Simulation summary

With r2SCAN+rVV10, we obtain for Th4Si3Cl2 (P-3m1) an E$_{hull}$ (compound itself excluded from the hull) of 27 meV per atom and a DOS at E$_F$ of 0.55 per eV per atom.

With HSE, we obtain for orthorhombic LaTaO$_4$ a calculated bandgap of 4.9 eV.